Computed values

Calculations on n-type carriers in rhombohedral Be1 S4 Zn3 (No. 160) with r²SCAN with spin–orbit coupling yield a maximum power factor per unit relaxation time (PF/τ) at room temperature of 7.2 ×10¹⁰ W/(m K² s), a maximum power factor per unit relaxation time (PF/τ) at 600 K of 24 ×10¹⁰ W/(m K² s) and a maximum power factor per unit relaxation time (PF/τ) at 900 K of 44 ×10¹⁰ W/(m K² s).

Calculations on the (10-10) surface of BaRhRuO6 (P312) (ending in half a plane of BaO2 over Ru and, on the other side, ending in half a plane of BaO2 over Rh) with DFT-r2SCAN yield an avg. surface energy γs of 0.98 J/m² and a mean tensile surface stress averaged over in-plane directions of -0.2 N/m.

Calculations on tetragonal Mo3 Ru1 V2 (No. 141) with DFT-r2SCAN yield a g(EF) of 0.62 per eV per atom.

Calculations on monoclinic Ag3 P7 Sn1 (No. 11) with DFT-r2SCAN yield an E_hull of 0.0 meV atom⁻¹, a cohesive energy of 3.32 eV/atom, a D_calc of 4.95 g/cm³ and an E_form (SOC) of -0.087 eV/atom.

Calculations on orthorhombic aluminium orthoborate (No. 63) with DD-RSH-CAM yield a computed band-gap energy of 8.99 eV.

Calculations on a Mg_Sn center in orthorhombic tin(II) oxide (No. 31) (in the growth that favours it most) with r²SCAN+rVV10 with HSE06 band edges yield a defect formation energy at the valence band maximum (q = 0) of 1.33 eV.

With r²SCAN+U, we obtain for triclinic Cl12 Np2 Rb5 (No. 2) a local magnetic moment on Np of 3.30 Bohr magnetons.

Calculations on orthorhombic Gd2 Se5 U1 (No. 62) with DFT-r2SCAN yield an average electron effective mass of 2.50 m0.

Calculations on orthorhombic Ag2 Al1 Sr1 Zn1 (No. 44) with DFT-r2SCAN yield a ΔHf of -0.21 eV/atom.

With r²SCAN+D4, we obtain for tetragonal C2 S2 Si3(118) (No. 115) a specific surface energy of 1.66 J/m².

Calculations on ZrCoGe (Pnma) (+1% biaxial strain in the (001) plane) with DFT-HSE06 yield a density of states within about 0.4 eV of the Fermi energy of 0.459 states/eV per atom, an E(ε) − E(0) of 2.621 meV atom⁻¹ and a direction-averaged in-plane stress σip (positive for tension) of 2.801 GPa.

Calculations on tetragonal Co4 Ge6 Hf1 (No. 121) with DFT-r2SCAN yield a shear modulus G of 62.9 GPa, a Young's modulus E of 166 GPa, a lateral contraction ratio ν of 0.32, a D_calc of 8.77 g/cm³, a B of 153 GPa and an elastic anisotropy index Aᵁ of 1.2.

Calculations on tetragonal Cu1 O1 Se1 Y1 (No. 129) with DFT-r2SCAN (remark: without LO-TO splitting) yield a highest optical phonon frequency at Γ of 529 cm-1.

Calculations on tetragonal Au1 Li4 (No. 87) with SevenNet-l3i5 (machine-learned potential) yield a Voigt–Reuss–Hill shear modulus of 8.86 GPa, a VRH Young's modulus of 23.86 GPa, a C11 of 37.29 GPa, a C12 of 16.53 GPa, a C13 of 21.23 GPa and a C33 of 43.16 GPa.

Calculations on tetragonal Au7 Ba2 Ge1 (No. 115) with DFT-r2SCAN yield an imaginary part of the interband dielectric function at 3 eV of 7.4 and an imaginary part of the interband dielectric function at 5 eV of 5.1.

Calculations on Sr2BiAlS5 (Cmc21) with r²SCAN shifted to the HSE06 gap with spin–orbit coupling yield a long-wavelength limit of the optical refractive index n∞ of 2.52, a high-frequency dielectric constant of 6.37, a real part of the complex refractive index at 589 nm of 2.79, a long-wavelength Δn of 0.077, an optical birefringence at 589 nm of 0.127 and a direct absorption edge (α = 1 μm⁻¹) of 2.44 eV.

With r²SCAN+U, we obtain for tetragonal Co1 Cs2 Np1 O6 (No. 139) a Co-projected spin moment magnitude from a calculation with spin-orbit coupling of 1.76 Bohr magnetons.

With DFT-PBEsol, we obtain for a Rh_Ru× center (site 11 of 11) in orthorhombic Rh1 Ru15 (No. 38) (48-atom cell) a density of states within about 0.4 eV of the Fermi energy of 0.817 states/eV per atom.

Calculations on orthorhombic C₈H₆N₂ (No. 19) with DFT-HSE06 yield a computed smallest direct gap of 3.68 eV and a computed fundamental gap including spin–orbit effects of 3.61 eV.

Calculations on monoclinic Cd2 Na3 Pa1 S6 (No. 12) with DFT-r2SCAN yield a Vzz(Cd) of 0.77 ×10²¹ V/m², an EFG asymmetry parameter η at the Cd site of 0.05, a Vzz(Pa) of -3.72 ×10²¹ V/m² and an EFG asymmetry parameter η at the Pa site of 0.21.

With DFT-r2SCAN, we obtain for tetragonal Ni3 Pd1 Sn4 Sr2 (No. 115) a size of the Pd NMR quadrupolar coupling CQ of 75.5 MHz and a highest ν_NQR(Pd) of 22.7 MHz.

Calculations on tetragonal Ga1 Ge1 La1 Pt2 (No. 129) with DFT-r2SCAN yield a Vzz(La) of 4.58 ×10²¹ V/m², an EFG asymmetry parameter η at the La site of 0.00, a size of the La NMR quadrupolar coupling CQ of 22.8 MHz, a highest ν_NQR(La) of 4.89 MHz, a Vzz(Ga) of -2.17 ×10²¹ V/m² and an EFG asymmetry parameter η at the Ga site of 0.00.

Calculations on orthorhombic Ba1 Bi3 Ir1 (No. 31) with r²SCAN+rVV10 yield a R(450 nm) of 49 %, a R(550 nm) of 48 %, a R(633 nm) of 49 % and a R(650 nm) of 49 %.

Calculations on monoclinic Mg2 Mn1 N2 (No. 12) with DFT-r2SCAN yield a Vzz(Mn) of -12.8 ×10²¹ V/m², an EFG asymmetry parameter η at the Mn site of 0.41, a size of the Mn NMR quadrupolar coupling CQ of 102 MHz and a highest ν_NQR(Mn) of 29.7 MHz.

Calculations on orthorhombic Pt1 Sn1 Te1 (No. 29) with r²SCAN+rVV10 yield a V/N of 23.1 Å³ per atom.

Calculations on tetragonal H4 Nb1 Sc1 (No. 123) with DFT-r2SCAN yield an average Bader volume per Sc atom of 10.2 Å^3, an average Bader volume per Nb atom of 15.1 Å^3 and an average Bader volume per H atom of 6.2 Å^3.

With r²SCAN+U, we obtain for hexagonal Mo3 O8 Zn2 (No. 186) (at 300 K) a median free path of the heat carriers of 74 nm, a median group velocity of heat-carrying phonons of 3.6 km s⁻¹ and a median lifetime of the phonons responsible for heat conduction of 16 ps.

Calculations on electrons in pyrochlore Lu2Ge2O7 (Fd-3m) with r²SCAN with spin–orbit coupling yield a thermopower at 900 K for a doping level of 1e+18 cm⁻³ of -496 uV/K, a thermopower at 900 K for a doping level of 1e+19 cm⁻³ of -300 uV/K and a thermopower at 900 K for a doping level of 1e+20 cm⁻³ of -127 uV/K.

Calculations on Fm-3m Ag(100) on P4/nmm BaHfN2(001) with r²SCAN+rVV10 with HSE06 band edges (remark: this method failed a lab check: a barrier's change between two metals on one substrate) yield an n-type Schottky barrier of 1.06 eV and a p-type Schottky barrier of 1.08 eV.

Calculations on orthorhombic Ir1 Rh3 V12 (No. 47) with DFT-r2SCAN yield an imaginary part of the interband dielectric function at 3 eV of 17 and an imaginary part of the interband dielectric function at 5 eV of 9.9.

Calculations on NH4ZnBP2O8 (P-1) with DFT-r2SCAN yield a size of the Zn NMR quadrupolar coupling CQ of 6.01 MHz, a highest ν_NQR(Zn) of 1.67 MHz, a Vzz(B) of 0.153 ×10²¹ V/m², an EFG asymmetry parameter η at the B site of 0.49, a size of the B NMR quadrupolar coupling CQ of 0.150 MHz and a highest ν_NQR(B) of 0.078 MHz.

With r²SCAN+rVV10, we obtain for trigonal Br18 Cs1 Er1 Nb6 (No. 163) an occupation n_5p per Cs atom of 6.0, a VBM-referenced center of mass of the occupied Cs 5p partial DOS of -8.93 eV, an occupation n_5d per Er atom of 1.7, an occupation n_4d per Nb atom of 4.0, a VBM-referenced center of mass of the occupied Nb 4d partial DOS of -2.96 eV and an occupation n_4p per Br atom of 5.3.